Computed values

Formula, Symmetry, Theory, Result
CaLaIn4, #216, LDA, cell volume 611.2 Å³; number of formula units Z 4; volume per atom 25.47 Å³
MgZnS2, #115, BLYP, cell volume 89.81 Å³; number of formula units Z 1
BaPtP, #14, r2SCAN+rVV10, cell volume (Z = 4) 297.4 Å³
Ti2CuAl2, #42, EAM (force field), cell volume (Z = 4) 325.7 Å³